Computed values

r²SCAN run on BLaNPt (P4/nmm, No. 129) finished: energy above the convex hull = 78 meV per atom, E_coh = 6.40 eV atom⁻¹, DOS(EF) = 0.29 per eV per atom, bare Sommerfeld coefficient = 2.72 mJ/(mol K²), mass per unit volume = 10.29 g/cm3, formation energy E_f calculated with spin–orbit coupling (SOC) = -1.244 eV atom⁻¹
r²SCAN run on Ni3InGa2 (P6/mmm) finished: energy above the convex hull = 0.0 meV per atom, E_coh = 4.02 eV atom⁻¹, DOS(EF) = 0.45 per eV per atom, bare Sommerfeld coefficient = 6.30 mJ/(mol K²), mass per unit volume = 8.06 g/cm3
r²SCAN run on Mn2S4V (P-1, No. 2) finished: energy above the convex hull = 42 meV per atom, E_coh = 4.33 eV atom⁻¹, DOS(EF) = 0.19 per eV per atom, bare Sommerfeld coefficient = 3.08 mJ/(mol K²), mass per unit volume = 3.92 g/cm3
r²SCAN run on As3Mn4 (C2/m, No. 12) finished: energy above the convex hull = 23 meV per atom, E_coh = 3.49 eV atom⁻¹, DOS(EF) = 0.28 per eV per atom, bare Sommerfeld coefficient = 4.55 mJ/(mol K²), mass per unit volume = 6.16 g/cm3
r²SCAN run on Al8Ir4Ti3 (Fm-3m, No. 225) finished: energy above the convex hull = 0.0 meV per atom, E_coh = 5.65 eV atom⁻¹, DOS(EF) = 0.33 per eV per atom, bare Sommerfeld coefficient = 11.6 mJ/(mol K²), mass per unit volume = 8.41 g/cm3, formation energy E_f calculated with spin–orbit coupling (SOC) = -0.896 eV atom⁻¹
r2SCAN+rVV10 run on As3Ba2Sr3 (P6_3/mcm, No. 193) finished: energy above the convex hull = 20 meV per atom, E_coh = 3.70 eV atom⁻¹, DOS(EF) = 0.10 per eV per atom, bare Sommerfeld coefficient = 1.84 mJ/(mol K²), mass per unit volume = 4.65 g/cm3
r²SCAN run on HgMg3Pt2 (P4/mmm, No. 123) finished: energy above the convex hull = 4 meV per atom, E_coh = 3.51 eV atom⁻¹, DOS(EF) = 0.26 per eV per atom, bare Sommerfeld coefficient = 3.72 mJ/(mol K²), mass per unit volume = 10.73 g/cm3, formation energy E_f calculated with spin–orbit coupling (SOC) = -0.674 eV atom⁻¹
r2SCAN+rVV10 run on EuNa2Sb2Zn (Pmc2_1, No. 26) finished: energy above the convex hull = 0.0 meV per atom, E_coh = 2.72 eV atom⁻¹, DOS(EF) = 0.07 per eV per atom, bare Sommerfeld coefficient = 0.96 mJ/(mol K²), mass per unit volume = 5.25 g/cm3, formation energy E_f calculated with spin–orbit coupling (SOC) = -0.731 eV atom⁻¹
r²SCAN run on FeMnZn4 (P4/mmm, No. 123) finished: energy above the convex hull = 43 meV per atom, E_coh = 2.33 eV atom⁻¹, DOS(EF) = 0.52 per eV per atom, bare Sommerfeld coefficient = 7.32 mJ/(mol K²), mass per unit volume = 7.60 g/cm3
r²SCAN run on Ge4Ir3NiY2 (P-4m2, No. 115) finished: energy above the convex hull = 61 meV per atom, E_coh = 5.74 eV atom⁻¹, DOS(EF) = 0.45 per eV per atom, bare Sommerfeld coefficient = 10.7 mJ/(mol K²), mass per unit volume = 10.51 g/cm3, formation energy E_f calculated with spin–orbit coupling (SOC) = -0.759 eV atom⁻¹
r²SCAN run on CoRh5Ti6 (Cmmm, No. 65) finished: energy above the convex hull = 25 meV per atom, E_coh = 5.72 eV atom⁻¹, DOS(EF) = 1.04 per eV per atom, bare Sommerfeld coefficient = 29.5 mJ/(mol K²), mass per unit volume = 8.20 g/cm3
r2SCAN+rVV10 run on AgAu2Cl9K3 (P-3m1, No. 164) finished: energy above the convex hull = 42 meV per atom, E_coh = 2.92 eV atom⁻¹, DOS(EF) = 0.15 per eV per atom, bare Sommerfeld coefficient = 5.4 mJ/(mol K²), mass per unit volume = 4.06 g/cm3, formation energy E_f calculated with spin–orbit coupling (SOC) = -1.234 eV atom⁻¹
r²SCAN run on YCoNi (Imma) finished: energy above the convex hull = 60 meV per atom, E_coh = 4.71 eV atom⁻¹, DOS(EF) = 0.71 per eV per atom, bare Sommerfeld coefficient = 5.04 mJ/(mol K²), mass per unit volume = 7.46 g/cm3
r²SCAN run on HfTiZn17 (R3m) finished: energy above the convex hull = 30 meV per atom, E_coh = 2.00 eV atom⁻¹, DOS(EF) = 0.28 per eV per atom, bare Sommerfeld coefficient = 12.5 mJ/(mol K²), mass per unit volume = 8.05 g/cm3, formation energy E_f calculated with spin–orbit coupling (SOC) = -0.098 eV atom⁻¹
r²SCAN run on CuMg2PtSc2Zn2 (P-4m2, No. 115) finished: energy above the convex hull = 35 meV per atom, E_coh = 3.51 eV atom⁻¹, DOS(EF) = 0.53 per eV per atom, bare Sommerfeld coefficient = 9.92 mJ/(mol K²), mass per unit volume = 6.50 g/cm3, formation energy E_f calculated with spin–orbit coupling (SOC) = -0.504 eV atom⁻¹
r²SCAN run on In7Pd4Y3 (C2/m, No. 12) finished: energy above the convex hull = 48 meV per atom, E_coh = 3.95 eV atom⁻¹, DOS(EF) = 0.43 per eV per atom, bare Sommerfeld coefficient = 14.0 mJ/(mol K²), mass per unit volume = 8.13 g/cm3